Simulation summary

Within DFT (r2SCAN), monoclinic Cs₃AcF₇ (Cm, No. 8) is found to have a smallest fluorine–fluorine separation d_min of 2.35 Å, a shortest Ac–F distance of 2.40 Å and a shortest Cs–F distance of 2.88 Å.

Within DFT (r2SCAN), orthorhombic Ti₃PdPt₂ (Cmmm, No. 65) is found to have a shortest Ti–Pt distance of 2.77 Å and a shortest Ti–Pd distance of 2.78 Å.

tetragonal VRhAl₅ (P4/mmm, No. 123) was studied in DFT (r2SCAN), where its shortest Rh–Al distance equals 2.49 Å, its smallest aluminum–aluminum separation d_min equals 2.75 Å and its shortest V–Al distance equals 2.75 Å.

tetragonal Al₂SbTe₄ (P4/nnc, No. 126) was studied in r2SCAN+rVV10, where its shortest Al–Te distance equals 2.63 Å and its smallest antimony–antimony separation d_min equals 3.05 Å.

Ce3Ru2Au2Si4 (Immm) was studied in DFT (r2SCAN), where its shortest Ru–Si distance equals 2.38 Å, its smallest silicon–silicon separation d_min equals 2.38 Å, its shortest Au–Si distance equals 2.48 Å, its shortest Ce–Ru distance equals 3.18 Å and its shortest Ce–Si distance equals 3.23 Å.

Within r2SCAN+U, triclinic CoSnF₄ (P1̄, No. 2) is found to have a shortest Co–F distance of 2.01 Å and a shortest Sn–F distance of 2.10 Å.

monoclinic RbKIn₂I₄ (P2/m, No. 10) was studied in r2SCAN+rVV10, where its shortest In–I distance equals 3.46 Å, its shortest K–I distance equals 3.53 Å and its shortest Rb–I distance equals 3.59 Å.

Within DFT (r2SCAN), hexagonal Mg₆PdCd₂ (P6̄2m, No. 189) is found to have a shortest Mg–Pd distance of 2.69 Å and a shortest Mg–Cd distance of 3.00 Å.

triclinic Sr₂AtO₆H (P1, No. 1) was studied in DFT (r2SCAN), where its shortest O–H distance equals 0.98 Å, its shortest At–O distance equals 1.94 Å and its shortest Sr–O distance equals 2.50 Å.

monoclinic La(OH)S (P2₁/m, No. 11) was studied in DFT (r2SCAN), where its shortest O–H distance equals 0.97 Å, its shortest La–O distance equals 2.49 Å and its shortest La–S distance equals 2.89 Å.

Within DFT (r2SCAN), monoclinic AgTa₃O₈ (P2₁/c, No. 14) is found to have a shortest Ta–O distance of 1.85 Å and a shortest Ag–O distance of 2.30 Å.

orthorhombic Sr₂InN (Cmcm, No. 63) was studied in r2SCAN+rVV10, where its shortest Sr–N distance equals 2.52 Å and its smallest indium–indium separation d_min equals 3.03 Å.

trigonal RbTmSnCl₆ (P312, No. 149) was studied in r2SCAN+rVV10, where its shortest Tm–Cl distance equals 2.60 Å, its shortest Sn–Cl distance equals 2.83 Å and its shortest Rb–Cl distance equals 3.24 Å.

rhombohedral Mn₄Co₃ (R3̄, No. 148) was studied in DFT (r2SCAN), where its shortest Mn–Co distance equals 2.45 Å and its smallest manganese–manganese separation d_min equals 2.49 Å.

Within r2SCAN+rVV10, monoclinic Na₃DyTm₂Te₆ (C2/m, No. 12) is found to have a shortest Tm–Te distance of 3.04 Å, a shortest Dy–Te distance of 3.07 Å and a shortest Na–Te distance of 3.18 Å.

Within r2SCAN+rVV10, trigonal BaUHfS₆ (P3̄1c, No. 163) is found to have a shortest Hf–S distance of 2.53 Å, a shortest U–S distance of 2.55 Å and a shortest Ba–S distance of 3.14 Å.

tetragonal Ag₂MgGeTe₄ (I4̄2m, No. 121) was studied in r2SCAN+rVV10, where its shortest Ge–Te distance equals 2.61 Å, its shortest Ag–Te distance equals 2.75 Å and its shortest Mg–Te distance equals 2.83 Å.

La4SnPS2 (P2/m) was studied in r2SCAN+rVV10, where its shortest La–S distance equals 2.99 Å, its shortest La–P distance equals 3.03 Å and its shortest La–Sn distance equals 3.11 Å.

Within DFT (r2SCAN), cubic SrIrGe (P2₁3, No. 198) is found to have a shortest Ir–Ge distance of 2.38 Å and a shortest Sr–Ir distance of 3.11 Å.

Within r2SCAN+rVV10, monoclinic C₁₁H₁₄N₂O (C2/c, No. 15) is found to have a shortest C–H distance of 1.09 Å, a shortest C–N distance of 1.16 Å and a shortest C–O distance of 1.22 Å.

monoclinic NaBa₂LaS₄ (P2/m, No. 10) was studied in r2SCAN+rVV10, where its shortest La–S distance equals 2.89 Å, its shortest Na–S distance equals 2.97 Å and its shortest Ba–S distance equals 3.11 Å.

Zn(NH3)2Cl (C2/c) was studied in r2SCAN+rVV10, where its shortest N–H distance equals 1.02 Å, its shortest Zn–N distance equals 2.03 Å and its shortest H–Cl distance equals 2.28 Å.

tetragonal WPd₂Pt (P4mm, No. 99) was studied in DFT (r2SCAN), where its shortest W–Pd distance equals 2.73 Å, its shortest W–Pt distance equals 2.73 Å and its smallest palladium–palladium separation d_min equals 2.77 Å.

rhombohedral TaCo (R3̄m, No. 166) was studied in DFT (r2SCAN), where its smallest cobalt–cobalt separation d_min equals 2.39 Å, its shortest Ta–Co distance equals 2.52 Å and its smallest tantalum–tantalum separation d_min equals 2.60 Å.

Within r2SCAN+rVV10, In7Cl9 (Pa-3) is found to have a shortest In–Cl distance of 2.53 Å.

orthorhombic Mg₂Rh₃Sn (Cmmm, No. 65) was studied in DFT (r2SCAN), where its shortest Rh–Sn distance equals 2.68 Å and its shortest Mg–Rh distance equals 2.70 Å.

orthorhombic Ta₃V₃Pt₂ (Pmm2, No. 25) was studied in DFT (r2SCAN), where its shortest Ta–V distance equals 2.48 Å, its smallest vanadium–vanadium separation d_min equals 2.48 Å, its smallest tantalum–tantalum separation d_min equals 2.54 Å, its shortest Ta–Pt distance equals 2.76 Å and its shortest V–Pt distance equals 2.77 Å.

MgCd2TeO6 (P21/c) was studied in DFT (r2SCAN), where its shortest Te–O distance equals 1.93 Å, its shortest Mg–O distance equals 2.07 Å and its shortest Cd–O distance equals 2.25 Å.

Within DFT (r2SCAN), cubic YTiCo₄ (F4̄3m, No. 216) is found to have a smallest cobalt–cobalt separation d_min of 2.45 Å, a shortest Ti–Co distance of 2.88 Å and a shortest Y–Co distance of 2.88 Å.

Within DFT (r2SCAN), LiTmNiSn (F-43m) is found to have a shortest Li–Sn distance of 2.79 Å, a shortest Li–Tm distance of 2.79 Å and a shortest Tm–Ni distance of 2.79 Å.

tetragonal LaAgSbO (P4/nmm, No. 129) was studied in DFT (r2SCAN), where its shortest La–O distance equals 2.39 Å and its shortest Ag–Sb distance equals 2.83 Å.

Within DFT (r2SCAN), tetragonal Ni₆In₂N (P4/mmm, No. 123) is found to have a shortest Ni–N distance of 1.89 Å and a shortest Ni–In distance of 2.60 Å.